Simulation summary

When cubic Ir₂AlGa (space group Fm3̄m) (fixed Ir₂ZnGa cell) is calculated with rSCAN, the density of states N(E) averaged over approximately E_F ± 0.2 eV is 0.395 states/eV per atom and the average Fermi velocity is 3.698 10⁵ m/s.

When CuAu-type copper thiogallate is calculated with PET-OMAD-S+D3(BJ) (machine-learned potential), the c44 is 47.90 GPa, the Poisson's ratio (Hill) is 0.339, the longitudinal wave velocity of the polycrystalline aggregate is 5.415 km s⁻¹, the polycrystalline transverse sound velocity is 2.673 km s⁻¹ and the θ_D from elastic constants is 342.7 K. Measurements on CuGaS2 (I-42d) find a Debye temperature of 356 K (single crystal).

When carbon incorporated on the nitrogen sublattice in monoclinic Ga₇BN₈ (space group Cm) (4b position, fractional coordinates 0.08, 0.28, 0.53) is calculated with r2SCAN with HSE06 band edges, the transition level ε(0/-1) measured from the VBM is 1.20 eV and the transition level ε(0/-1) measured down from the CBM is 2.20 eV.

When InGeSb (space group P213) is calculated with PET-OMAD-S (machine-learned potential), the lowest zone-center optical phonon frequency (negative if imaginary) is -33.51 cm⁻¹.

We ran r2SCAN+rVV10 with HSE06 band edges on N on Se's site in ScPSe3S (space group P-1) (site 2i at 0.12 0.54 0.79) and found that its zero-phonon transition energy for electron capture by the q = 0 defect is 1.37 eV, its Franck–Condon relaxation energy on electron trapping by the 0 charge state is 0.46 eV, its average phonon energy for electron capture in charge state 0 is 33 meV, its lower-bound estimate of the Huang–Rhys parameter S for electron trapping in charge state 0 is 13.9, its classical electron capture barrier for charge state 0 is 0.45 eV and its PL band maximum ħω_max for radiative capture of a CBM electron in charge state 0 is 0.91 eV.

When a (110)-oriented orthorhombic Pd₄Ag surface (space group Immm) (film thickness 9.0 Å) is calculated with hybrid DFT (HSE06) (remark: doubtful: it includes the strain energy of another functional's geometry), the E_surf is 1.20 J/m^2.

When 3R-tantalum disulphide (space group R3m) is calculated with DFT (r2SCAN), the minimum plasma energy over polarizations is 0.59 eV, the median-to-maximum ratio of the plasma frequencies along the three principal axes is 1, the flat-surface absorptance averaged over the solar spectrum is 69 %, the visible light transmission (VLT) at 10 nm film thickness is 72 %, the Q_LSP (−ε′/ε″) at 633 nm is 0.00 and the reflectivity R(λ = 633 nm) is 22 %.

We ran r2SCAN+rVV10 on orthorhombic SrAu₂SnS₄ (space group I222) and found that its density-of-states mass m_d* for holes is 0.73 m_e, its effective density of states in the valence band at room temperature is 1.6e+19 per cm³ and its energy offset between the first and second valence bands is 1.17 eV.

We ran r2SCAN+rVV10 on rhombohedral K₃CePu₃Se₈ (space group R3̄m) and found that its ΔH_f is -1.83 eV/atom.

We ran DFT (r2SCAN) on orthorhombic Ca₃SnF₂ (space group Cmcm) (biaxially strained by -0.8% in the (001) plane) and found that its lowest zone-center optical phonon frequency (negative if imaginary) is 48.00 cm⁻¹.

We ran r2SCAN+D4 on trigonal Cd₄O₃(OH)₂ (space group P3̄m1) and found that its V/N is 11.4 Å³/atom.

When a random alloy of As2S2.25O0.75 (space group P21/c) is calculated with r2SCAN+rVV10 (remark: The cell didn't keep the structure that is given, since its atoms lie 0.36 Å (rms) from their sites, so its values are those of a distorted form), the ΔH_f is -0.39 eV/atom.

When orthorhombic CoGe₂ (cobalt digermanide) (space group Cmce) (biaxially strained by +1.5% in the (001) plane) is calculated with DFT (r2SCAN), the density of states N(E) averaged over approximately E_F ± 0.4 eV is 0.411 states/eV per atom, the energy relative to the unstrained structure is 5.427 meV per atom and the mean in-plane stress (negative in compression) is 3.962 GPa.

When the (110) surface of tetragonal SrHfO3 (space group I4/mcm) (ending in O over Hf2O2, from the bulk band edges) is calculated with hybrid DFT (HSE06), the E_vac − E_CBM is 0.93 eV.

We ran HSE06+D3 on trigonal In₇GaSe₄S₄ (space group P3m1) (P = 0.5 GPa) and found that its volumetric change is -2.088 %.

We ran r2SCAN+rVV10 on trigonal RbNaHg₂Sb₂ (space group P3̄m1) and found that its density of states at the Fermi energy including spin-orbit interaction is 0.05 per eV per atom.

When the (0001) surface of Ba3NiRu2O9 (space group P63/mmc) (ending in half a plane of Ni over BaO3) is calculated with r2SCAN+U, the E − E_VBM of occupied surface states is 0.37 eV and the mean tensile surface stress (τ_11 + τ_22)/2 is -0.7 N/m.

When orthorhombic TaV₂B (space group Cmcm) is calculated with DFT (r2SCAN), the per-atom electron population of the occupied Ta(5d) states is 4.0, the occupied Ta 5d band center relative to the Fermi level is -2.06 eV, the per-atom electron population of the occupied V(3d) states is 3.9, the occupied V 3d band center relative to the Fermi level is -1.60 eV, the per-atom electron population of the occupied B(2p) states is 2.8 and the occupied B 2p band center relative to the Fermi level is -2.94 eV.

We ran r2SCAN with HSE06 band edges on tungsten incorporated on the technetium sublattice in scheelite-type potassium tetraoxotechnetate(VII) (remark: further charges may be stable) and found that its emission FWHM at room temperature for electron capture in charge state 0 is 0.56 eV.

We ran r2SCAN+rVV10 on orthorhombic Pt₂SnVSe₆ (space group Pnnm) and found that its V/N is 21.9 Å³/atom.

We ran DFT (r2SCAN) on tetragonal MgZr₂Pt₉ (space group P4/mmm) and found that its calculated band gap is 0.00 eV.

When triclinic Ba₃SrSb₄H₄ (space group P1) is calculated with DFT-PBEsol, the crystallographic density D_x is 5.140 g/cm³, the average nearest-neighbor distance is 2.232 Å, the lattice parameter along the a axis is 5.380 Å, the unit-cell edge length b is 8.339 Å, the cell parameter along the c axis is 8.349 Å and the mean separation ⟨d⟩ between barium and its 2 closest neighbors is 3.013 Å.

When alpha-tin(II) selenide is calculated with hybrid DFT (HSE06), the calculated band gap is 1.16 eV. In experiments on it, the band gap is 0.9 eV (orthorhombic).

We ran HSE03 on arsenic incorporated on the phosphorus sublattice in a sheet of RhPCl₂ (1/9 substitution) (remark: doubtful) and found that its E_vac − E_CBM is 4.79 eV.

When tetragonal BaMg₄Ge₂ (space group P4₂/mnm) is calculated with DFT (r2SCAN), the B_0 is 46 GPa.

When tetragonal NaSbSe₂ (space group I4₁/amd) (ISPIN = 1) is calculated with DFT (r2SCAN), the crystallographic density D_x is 5.02 g/cm³, the cohesive energy is 2.88 eV/atom and the DOS at E_F is 0.027 per eV per atom. Experimentally, NaSbSe2 (β, NaCl type, high-temperature modification, Fm-3m) has a density of 4.68 g/cm³ (directly measured, not X-ray density).

When orthorhombic LaMgPd₂In₄ (space group Amm2) is calculated with DFT (r2SCAN), the V/N is 22.4 Å³/atom.

We ran DFT (r2SCAN) on orthorhombic Y₃Pt₄Sn₄ (space group Immm) and found that its CIE 1976 lightness is 74, its CIE 1976 a* coordinate is -1, its CIE 1976 b* coordinate is 5 and its C* (CIELAB color) is 5.

We ran r2SCAN+rVV10 on monoclinic MnPS₄ (space group C2/m) (remark: without LO-TO splitting) and found that its highest Γ-point phonon frequency is 464 cm⁻¹.

We ran DFT (r2SCAN) on monoclinic Ba₂GeSi₂ (space group C2/m) and found that its main component V_zz of the EFG tensor at Ge is 11.8 ×10²¹ V/m², its η of the EFG at Ge is 0.92, its absolute value of eQV_zz/h at the germanium nucleus is 56.0 MHz and its position of the highest-frequency peak in the germanium NQR spectrum is 8.66 MHz.

We ran DFT (r2SCAN) on Ru2AlSn (space group Fm-3m) and found that its 4d-projected local density of states at the Fermi level per eV per ruthenium atom is 0.48, its 3p-projected local density of states at the Fermi level per eV per aluminum atom is 0.092, its 5s-projected local density of states at the Fermi level per eV per tin atom is 0.005 and its 5p-projected local density of states at the Fermi level per eV per tin atom is 0.10.

We ran hybrid DFT (HSE06) on the oxygen self-interstitial in huntite-type neodymium gallium borate (remark: further charges may be stable; 4f levels left out) and found that its transition level ε(0/-1) measured from the VBM is 2.44 eV, its transition level ε(0/-1) measured down from the CBM is 4.20 eV, its transition level ε(-1/-2) measured from the VBM is 2.94 eV and its transition level ε(-1/-2) measured down from the CBM is 3.71 eV.